Computed values

| compound | symmetry | theory | result |
|---|---|---|---|
| YNbPd2Sn2 | Pmn21 | HSE06 + spin-orbit coupling | undoped Seebeck coefficient (c, 300 K) -417 μV/K; undoped Seebeck coefficient (c, 600 K) -273 μV/K; undoped Seebeck coefficient (c, 900 K) -202 μV/K |
| Co2 Y2 Zr1 | Immm | DFT (r2SCAN) | field gradient Vzz (Y) 4.76 ×10²¹ V/m²; field gradient's asymmetry (Y) 0.48; field gradient Vzz (Zr) 5.39 ×10²¹ V/m²; field gradient's asymmetry (Zr) 0.78; quadrupole coupling size (Zr) 23.0 MHz; highest NQR line (Zr) 6.29 MHz |